Simulation summary

rev-vdW-DF2 gives La4Cu6MnS10 (P-1, no. 2) a net moment per formula unit of 5.00 μB.
BEEF-vdW gives Fe3As (P63/mmc, no. 194) a total magnetic moment per formula unit of 7.53 μB.
PBE+U predicts that wolframite-type MnMoO4 has a M_tot of 0.00 μB per formula unit.
r2SCAN+rVV10 predicts that Fe4V2O11 (P321, no. 150) has a total spin moment of 0.00 μB/formula unit.
r2SCAN+U+rVV10 predicts that CsTi2ICl4 (C2/m, no. 12) has a total spin moment of 0.00 μB/formula unit.
LDA predicts that HfNbV2O8 (P2/m, no. 10) (remark: another spin order may be lower) has a total magnetic moment of 2.93 μB/formula unit.
r2SCAN predicts that Pd2AuAl (P4/nmm, no. 129) has a magnetic moment per formula unit of 0.00 μB.
PBE predicts that Fe3Ni2 (I4/mmm) has a total spin moment per formula unit of 9.42 μB.
r2SCAN predicts that Sc6Zr2N (C2/c, no. 15) has a net moment per formula unit of 3.03 μB.
r2SCAN predicts that Rb3InV2O8 (P-3m1, no. 164) has a magnetic moment of 0.00 μB/formula unit.
r2SCAN+rVV10 predicts that BiMo2O7(O3) (P21/m, no. 11) (remark: the magnetic order is undecided) has a magnetic moment of 1.00 μB per formula unit.
r2SCAN gives Sc6CoNi2 (Immm, no. 71) a magnetic moment of 0.00 μB/formula unit.
SOGGA predicts that Y3FeIn5 (P-62m, no. 189) (remark: not the ground state) has a magnetic moment of 1.50 μB per formula unit.
r2SCAN gives CaNiO2 (R-3m) a total magnetic moment of 0.00 μB per formula unit.
r2SCAN+rVV10 gives K3Cu3N2 (R-3m, no. 166) a total magnetic moment of 0.00 μB/formula unit.
r2SCAN predicts that Mn2NiGe (P4/mmm, no. 123) has a total magnetization per formula unit of 0.00 μB.
PBE predicts that OsCoSi4 (Cmce, no. 64) has a total magnetic moment per formula unit of 0.00 μB.
PBE+D3(BJ) gives Hf2VSe6 (C2/m) a net magnetic moment of 1.16 μB per formula unit.
LDA gives Mn6MgInC2 (Fm-3m) (remark: another spin order may be lower) a net magnetic moment of 9.20 μB per formula unit.
PBEsol gives Pd2NiGa (P4/mmm, no. 123) (remark: another spin order may be lower) a magnetic moment of 0.55 μB per formula unit.
SOGGA predicts that MnFe2Al3 (P4/mmm, no. 123) has a net moment of 3.22 μB/formula unit.
r2SCAN+U gives SrMn(CO3)2 (R32, no. 155) a total spin moment of 0.00 μB per formula unit.
LDA gives tolbachite (CuCl2) a net moment per formula unit of 0.00 μB.
PBEsol predicts that WCo2 (Fd-3m, no. 227) has a net moment per formula unit of 0.33 μB.
r2SCAN predicts that Li2BeGeO4 (I-4) has a net magnetic moment of 0.00 μB/formula unit.
PBE gives La3Ge3Br2 (C2/m) a magnetic moment of 0.00 μB/formula unit.
HSE06 gives TlIn3S5 (C2/m) a magnetic moment of 0.00 μB per formula unit.
r2SCAN predicts that Ti6Ge3As2 (Ibam, no. 72) has a total magnetic moment of 0.00 μB per formula unit.
optB86b-vdW gives TlInI2 (Amm2, no. 38) a magnetic moment of 0.00 μB/formula unit.
r2SCAN gives RbBS3 (P21/c, no. 14) a magnetic moment of 0.00 μB/formula unit.
TPSS gives RuTi2O6 (P312, no. 149) (remark: another spin order may be lower) a magnetic moment of 2.02 μB/formula unit.
r2SCAN predicts that MnIn4As5 (I-4, no. 82) has a total spin moment of 4.0 μB per formula unit.